With rev-vdW-DF2, we obtain for neodymium hexaboride (Pm3̄m) a unit cell volume of 70.14 Å³ and a number of formula units Z of 1.